Computed values

[r2SCAN meta-GGA] ZrIrAl (Amm2, #38): energy above the convex hull = 125 meV per atom, cohesive energy of the solid = 6.37 eV per atom, D(EF) = 0.62 per eV per atom, γ_band = 4.38 mJ/(mol K²), crystallographic density Dx = 10.17 g/cm3, formation energy with SOC = -0.900 eV per atom
[r2SCAN meta-GGA] YZrB4 (P6/mmm, #191): energy above the convex hull = 0.0 meV per atom, cohesive energy of the solid = 6.61 eV per atom, D(EF) = 0.23 per eV per atom, γ_band = 3.18 mJ/(mol K²), crystallographic density Dx = 5.55 g/cm3
[r2SCAN+rVV10] RbVP2S7 (C2, #5): lattice vibrational entropy at 50 K = 46 J/(mol K), lattice vibrational entropy at 100 K = 116 J/(mol K), lattice vibrational entropy at 200 K = 232 J/(mol K), lattice vibrational entropy at 298 K = 320 J/(mol K), lattice vibrational entropy at 600 K = 496 J/(mol K), lattice vibrational entropy at 1000 K = 632 J/(mol K)
[r2SCAN+U] LiMnF4 (P21/c, #14): heat capacity Cv at 50 K = 17.4 J/(mol K), heat capacity Cv at 100 K = 54.6 J/(mol K), heat capacity Cv at 200 K = 102.0 J/(mol K), heat capacity Cv at 298 K = 123.0 J/(mol K), heat capacity Cv at 600 K = 141.6 J/(mol K), heat capacity Cv at 1000 K = 147.0 J/(mol K)
[r2SCAN meta-GGA] Sc4Fe3Ga16 (P4/mmm, #123): energy above the convex hull = 20 meV per atom, cohesive energy of the solid = 3.67 eV per atom, D(EF) = 0.33 per eV per atom, γ_band = 17.7 mJ/(mol K²), crystallographic density Dx = 6.48 g/cm3
[r2SCAN meta-GGA] AuAlBi (P4/nmm, #129): energy above the convex hull = 126 meV per atom, cohesive energy of the solid = 3.25 eV per atom, D(EF) = 0.35 per eV per atom, γ_band = 2.43 mJ/(mol K²), crystallographic density Dx = 10.9 g/cm3, formation energy with SOC = -0.150 eV per atom
[PBEsol+DMFT] Y5TaNbO12 (C2, #5): Sommerfeld coefficient γ = 4.18 mJ/(mol K²)
[r2SCAN meta-GGA] LaScPd5Si2 (P4/mmm): energy above the convex hull = 96 meV per atom, cohesive energy of the solid = 5.04 eV per atom, D(EF) = 0.34 per eV per atom, γ_band = 7.20 mJ/(mol K²), crystallographic density Dx = 8.25 g/cm3
[r2SCAN meta-GGA] Ba2Mg6AgGa (R-3m, #166): energy above the convex hull = 68 meV per atom, cohesive energy of the solid = 2.14 eV per atom, D(EF) = 0.47 per eV per atom, γ_band = 11.0 mJ/(mol K²), crystallographic density Dx = 3.41 g/cm3
[r2SCAN+rVV10] non-crystalline Hf0.75Sr0.19Al0.06O1.124N0.437 (remark: a learned potential made the glass): vibrational entropy at 300 K = 2.60 k_B per atom, vibrational zero-point energy = 65.4 meV per atom
[PBEsol+DMFT] ZrHfRu (I4mm, #107): Sommerfeld coefficient γ = 7.647 mJ/(mol K²)
[r2SCAN meta-GGA] Nb4AuC2S (P-6m2, #187): energy above the convex hull = 0.0 meV per atom, cohesive energy of the solid = 6.64 eV per atom, D(EF) = 0.37 per eV per atom, γ_band = 6.96 mJ/(mol K²), crystallographic density Dx = 9.02 g/cm3, formation energy with SOC = -0.724 eV per atom
[r2SCAN meta-GGA] La2Mg5Ag5 (Pmmm, #47): energy above the convex hull = 7 meV per atom, cohesive energy of the solid = 2.80 eV per atom, D(EF) = 0.64 per eV per atom, γ_band = 18.1 mJ/(mol K²), crystallographic density Dx = 5.75 g/cm3
[PBEsol+DMFT] ZrTiAg (P4/nmm): Sommerfeld coefficient γ = 6.282 mJ/(mol K²)
[r2SCAN meta-GGA] Dy2Zn17 (P63/mmc, #194): energy above the convex hull = 0.0 meV per atom, D(EF) = 0.23 per eV per atom, γ_band = 10.5 mJ/(mol K²), crystallographic density Dx = 8.16 g/cm3
[r2SCAN meta-GGA] Ba2Mg5Zn12 (R-3m, #166): energy above the convex hull = 77 meV per atom, cohesive energy of the solid = 1.73 eV per atom, D(EF) = 0.33 per eV per atom, γ_band = 14.8 mJ/(mol K²), crystallographic density Dx = 5.21 g/cm3